{"formula": "trigonal MnTl2F6", "sg": "P-3m1", "xc": "PBEsol+SOC", "remark": "other calculations of this phase find no net moment", "total spin moment [μB per formula unit]": 3.00}
{"formula": "RbPd4Ge3", "sg": "P4/mmm", "xc": "r²SCAN", "total spin moment [μB per formula unit]": 0.00}
{"formula": "sidorenkite (MnNa3CPO7)", "xc": "optB86b-vdW", "remark": "other calculations of this phase find no net moment", "total spin moment [μB per formula unit]": 5.00}
{"formula": "monoclinic Cu2Ni5", "sg": "C2/m", "xc": "HSE", "remark": "other calculations of this phase find no net moment", "total spin moment [μB per formula unit]": 4.60}
{"formula": "hexagonal Co6UGe6", "sg": "P6/mmm", "xc": "HSE12", "remark": "doubtful: the cells may be in different spin or electronic states, so their differences needn't come from the stated change", "total spin moment [μB per formula unit]": 12.36}
{"formula": "cubic FeW3", "sg": "Fm-3m", "xc": "revTPSS", "remark": "not the ground state", "total spin moment [μB per formula unit]": 1.86}
{"formula": "monoclinic KTaO8P2", "sg": "P21/c", "xc": "r²SCAN", "total spin moment [μB per formula unit]": 0.00}
{"formula": "rhombohedral MnCsCl3", "sg": "R-3m", "xc": "GGA-PBE", "remark": "not the ground state", "total spin moment [μB per formula unit]": 5.0}